Calculated properties

KIrBeH6 (potassium iridium beryllium hydride) (P312) by r2SCAN + spin-orbit coupling => spin splitting ΔE_VB 140 meV, linear spin-splitting coefficient for holes 0.48 eV Å, conduction band spin-splitting energy 140 meV
VZr3Ti2N6 (vanadium zirconium titanium nitride) (P-3m1) by DFT-PBEsol => frequency of the lowest Γ-point optical mode (negative values denote imaginary frequencies) 107.6 cm⁻¹
NbVNiRh (Pmmm) by DFT-r2SCAN => V_zz at the Rh nucleus 1.57 ×10²¹ V/m², (V_xx − V_yy)/V_zz at the Rh site 0.67
La2YGa3O9 (lanthanum yttrium gallium oxide) (P3c1) by DFT-r2SCAN => ΔE_f -2.95 eV atom⁻¹
KVP2S7 (C2) by DFT-r2SCAN => specific heat c_v at 298 K 0.624 kJ/(kg K)
Ir2PdAl3 (P4/mmm) by DFT-r2SCAN => reflectance at a wavelength of 450 nm 39 %, reflectance at a wavelength of 550 nm 50 %, reflectance at a wavelength of 633 nm 54 %, reflectance at a wavelength of 650 nm 56 %
RbNa5Be8O11 (P-1) by DFT-r2SCAN => modulus of rigidity 40.2 GPa, E-modulus 102 GPa, Poisson's ratio 0.27, ρ 2.77 g/cm^3, bulk modulus of elasticity 66.2 GPa, A_U 2.2
LaCu2(0001) [P6/mmm]/Pt3Ge(101) [I4/mcm] interface by r2SCAN+rVV10 => interfacial work of separation 3.24 J/m^2, shortest interatomic distance across the interface 2.82 Å, work function difference (film minus the substrate) -2.57 eV
Na3Tm2SbTe6 (C2/m) by DFT-HSE06 (remark: 4f levels left out) => computed smallest direct band-gap energy E_g,dir 2.43 eV, computed E_g^SOC 2.19 eV, computed smallest direct gap including spin–orbit coupling (SOC) 2.26 eV
Y2Pt2Au (P4/mbm) by DFT-r2SCAN => mean net atomic charge of Y from Bader analysis 1.82 e, mean net atomic charge of Pt from Bader analysis -1.44 e, mean net atomic charge of Au from Bader analysis -0.76 e
ScCo6Ge6 (scandium cobalt germanide) (P6/mmm) by DFT-r2SCAN => computed energy gap 0.00 eV
V3Ru intermetallic (Immm) by DFT-HSE06 => frequency of the lowest Γ-point optical mode (negative values denote imaginary frequencies) 196.0 cm⁻¹